formula; symmetry; theory; cell volume [Å³]; number of atoms in the cell
Mn2SbCl; P-6m2; PBE; 89.70; 4